Calculated properties

Zr6IrBi2 [P-62m] | r²SCAN | field gradient's asymmetry (Bi) 0.00
Sr2CaAl [P4/mmm, tetragonal] | r²SCAN | field gradient's asymmetry (Al) 0.00 | quadrupole coupling size (Al) 2.77 MHz | highest NQR line (Al) 0.830 MHz